Simulation summary

At the r2SCAN level, La6Ag3Al (P21/m) shows an intraband plasma frequency of 1.57 eV, a Fermi-surface rms average of v_F of 1.71 ×10⁵ m/s, a ρλ of 37.5 ×10⁻¹⁶ Ω m², a lowest free-carrier plasma energy of 1.36 eV, a largest intraband plasma frequency of 1.84 eV and a resistivity scaling figure of merit ρλ for the best axis of 29.1 ×10⁻¹⁶ Ω m².
At the HSE06 level, SnTa3(PO4)6 (R3, rhombohedral) shows a theoretical E_g (direct) of 0.87 eV.